Calculations on MnOs2Al3 in Cmmm, No. 65 with MS1 yield a mean density of states in a window of roughly ±0.4 eV centred on E_F of 0.297 states/eV per atom and a largest local spin magnetic moment μ_spin of 3.098 μB.